Within r2SCAN, LaO2 (space group P-1) is found to have a minimum O–O interatomic distance of 1.33 angstrom and a dNN(La–O) of 2.36 angstrom.

Within r2SCAN, Eu₄Ge₄O₁₁ (space group #35) is found to have a dNN(Ge–O) of 1.85 angstrom and a dNN(Eu–O) of 2.47 angstrom.

C₁₀H₁₄B₂CdCl₄N₂O₄ (space group #2) was studied in r2SCAN+rVV10, where its dNN(H–O) equals 0.98 angstrom, its dNN(N–H) equals 1.03 angstrom, its dNN(H–C) equals 1.08 angstrom, its dNN(B–O) equals 1.35 angstrom, its minimum C–C interatomic distance equals 1.38 angstrom and its dNN(H–Cl) equals 2.07 angstrom.

BaGa₂Br₆ (space group #146) was studied in r2SCAN+rVV10, where its dNN(Ga–Br) equals 2.39 angstrom and its dNN(Ba–Br) equals 3.25 angstrom.

TiFePdGa (space group #216) was studied in r2SCAN, where its dNN(Pd–Ga) equals 2.62 angstrom and its dNN(Ti–Fe) equals 2.62 angstrom.

Within r2SCAN, Sc3Cu2Ga2 (space group Immm) is found to have a minimum Cu–Cu interatomic distance of 2.37 angstrom, a dNN(Cu–Ga) of 2.49 angstrom and a dNN(Sc–Cu) of 2.76 angstrom.

Within r2SCAN+rVV10, MgUCl₆ (space group #12) is found to have a dNN(Mg–Cl) of 2.49 angstrom and a dNN(U–Cl) of 2.60 angstrom.

C10H26IKN2O6 (space group P-1) was studied in r2SCAN+rVV10, where its dNN(O–H) equals 0.97 angstrom, its dNN(C–H) equals 1.09 angstrom, its dNN(C–O) equals 1.24 angstrom, its dNN(C–N) equals 1.50 angstrom, its dNN(K–O) equals 2.73 angstrom and its dNN(H–I) equals 2.97 angstrom.

TlCa2PuBr8 (space group P2/m) was studied in r2SCAN+U, where its dNN(Ca–Br) equals 2.86 angstrom, its dNN(Pu–Br) equals 2.86 angstrom and its dNN(Tl–Br) equals 3.20 angstrom.

Within r2SCAN, LaPd2Al2 (space group P4/nmm) is found to have a dNN(Pd–Al) of 2.52 angstrom and a dNN(La–Pd) of 3.34 angstrom.

Within r2SCAN+rVV10, UH₂I₂Cl₂ (space group #12) is found to have a minimum H–H interatomic distance of 0.75 angstrom, a dNN(U–Cl) of 2.50 angstrom and a dNN(U–I) of 3.09 angstrom.

LaPdCuGa₂ (space group #129) was studied in r2SCAN, where its dNN(Cu–Ga) equals 2.48 angstrom, its dNN(Pd–Ga) equals 2.51 angstrom and its dNN(La–Cu) equals 3.28 angstrom.

Fe₃RuPt₁₂ (space group #123) was studied in r2SCAN, where its dNN(Fe–Pt) equals 2.74 angstrom, its minimum Pt–Pt interatomic distance equals 2.74 angstrom and its dNN(Ru–Pt) equals 2.76 angstrom.

Within r2SCAN+U, Mn2F7 (space group C2/m) is found to have a dNN(Mn–F) of 1.75 angstrom.

LaPd₂Si (space group #63) was studied in r2SCAN, where its dNN(Pd–Si) equals 2.43 angstrom and its dNN(La–Pd) equals 3.11 angstrom.

Rb₄Pu₃HfSe₈ (space group #166) was studied in r2SCAN+rVV10, where its dNN(Hf–Se) equals 2.73 angstrom, its dNN(Pu–Se) equals 2.93 angstrom and its dNN(Rb–Se) equals 3.37 angstrom.